TlIn₂NpBr₆ (R3); r²SCAN+rVV10; site moments (Np): 3.75 μB
Li₄MnWO₆ (C2); r²SCAN+U; site moments (Mn): 4.16 μB
Sr₂Ca₁₇ (R3̄m); r²SCAN; site moments (Sr): 0.05 μB
Cs₂WBrF₆ (C2/m); r²SCAN+U; site moments (W): 0.44 μB
Sr₂MnAlTe₅ (Cmc2₁); r²SCAN+rVV10; site moments (Mn): 4.18 μB
Y6PdBi2 (P-62m); r²SCAN+rVV10; site moments (Pd): 0.10 μB; site moments (Bi): -0.03 μB
Zr₃VF₁₅ (R3̄c); r²SCAN+U; site moments (V): 1.56 μB
Ni₄Pd₅ (I4/mmm); r²SCAN; site moments (Ni): 1.03 μB
Tl₃Ce₂PuS₆ (C2/m); r²SCAN+rVV10; site moments (Ce): 1.00 μB; site moments (Pu): 4.72 μB
MgPd₃ (P6₃/mmc); r²SCAN; site moments (Pd): 0.06 μB
Ag(BF4)3 (R3c); r²SCAN; site moments (Ag): 0.90 μB
K₂NaNpBr₆ (P2₁/c); r²SCAN+rVV10; site moments (Np): 3.76 μB
V₂CrMn₃ (P4/mmm); r²SCAN; site moments (V): -2.10 μB; site moments (Cr): -2.98 μB
MnPd₄Pt (Cmmm); r²SCAN; site moments (Mn): 4.14 μB; site moments (Pt): 0.36 μB
MgMnNiRh (F4̄3m); r²SCAN; site moments (Mg): -0.06 μB; site moments (Mn): 3.79 μB; site moments (Ni): 0.63 μB; site moments (Rh): 0.37 μB
SnMoO4 (I41md); r²SCAN; site moments (Mo): 1.13 μB
FeIr₄ZnGa₂ (P4/mmm); r²SCAN; site moments (Fe): 3.42 μB; site moments (Ir): 0.27 μB
ordered Rb₀.₅K₀.₅EuBi (P4mm); r²SCAN+rVV10; site moments (Eu): 6.93 μB
Fe₄Zn (Fmmm); r²SCAN; site moments (Zn): -0.06 μB
AcAlNpO6 (P312); r²SCAN; site moments (Np): 1.02 μB; site moments (O): -0.04 μB
FeSb₂O₆ (P4₂/mnm); r²SCAN; site moments (Fe): 3.54 μB
KSr₂PuBr₈ (P2/m); r²SCAN+U; site moments (Pu): 4.81 μB
Sc₁₂Co₆Sn (Im3̄); r²SCAN; site moments (Sc): -0.13 μB; site moments (Co): 0.70 μB
CrNi₉Sb₂ (P4/mmm); r²SCAN; site moments (Cr): 2.60 μB